Computed values

AgAl3As2Se2 (P-4m2), F on Se's site; r2SCAN with HSE06 band edges; (-1/+1) defect level above the top of the valence band 0.91 eV; (-1/+1) defect level below the bottom of the conduction band 1.16 eV
beta-Li3TaO4 (C2/c), Cl on O's site, site 8f at 0.06 0.14 0.62; HSE06 (remark: further charges may be stable); (-1/+1) defect level above the top of the valence band 4.89 eV; (-1/+1) defect level below the bottom of the conduction band 1.32 eV